Computed values

MGGAC predicts that La₂FeMoCu₂Al₁₀ (C2, #5) (remark: doubtful; another spin order may be lower) has a total spin moment of 1.95 μB/formula unit.

GGA-PBEsol predicts that Mn₄Al₃In (I4/mmm, #139) (remark: another spin order may be lower) has a total spin moment of 9.51 μB/formula unit.